Simulation summary

| Crystal | Symmetry | Method | Result |
|---|---|---|---|
| Pt5Y2P2 | P4/mmm | HSE06 | unit-cell volume (9 atoms) 151.5 Å³; volume per atom 16.83 Å³ |
| bct tin | I4/mmm | PET-OMAD-S (machine-learned potential) | cell volume 52.40 Å³; number of atoms in the cell 2 |
| ordered CuGaSe1.5S0.5 | C2 | r²SCAN | unit cell volume (16 atoms) 335.3 Å³; volume per atom 20.96 Å³ |
| La2AuGa4Al3 | P-4m2 | r²SCAN | unit cell volume (10 atoms) 204.7 Å³ |
| Al4CoY2Si2 | I4/mmm | r²SCAN | unit-cell volume 322.0 Å³; number of formula units Z 2; volume per atom 17.89 Å³ |
| Cs2Rb2Au7Sn2 | R3m | PET-OMat-S (machine-learned potential) | volume of the unit cell (hexagonal axes) 1265 Å³; number of formula units Z 3 |
| CoRuBaO6 | P-31m | PET-OMat-S (machine-learned potential) | unit cell volume (18 atoms) 262.0 Å³ |
| LaTiO2S | P4/mmm | SevenNet-0 (machine-learned potential) | volume of the conventional unit cell 76.29 Å³; number of atoms in the cell 5 |
| TeOF2 | P21 | r2SCAN+rVV10 | unit cell volume (Z = 4) 245.0 Å³ |
| ordered Al0.625Ga0.375P0.5As0.5 | Cm | PET-OMAD-S (machine-learned potential) | unit cell volume 704.4 Å³; number of atoms in the cell 32 |
| W8Nb2TiCsSi22N44 | Pm | r²SCAN | unit-cell volume (Z = 1) 1048 Å³; volume per atom 13.44 Å³ |
| GaPdHo | Pnma | r²SCAN | cell volume 230.3 Å³; number of formula units Z 4 |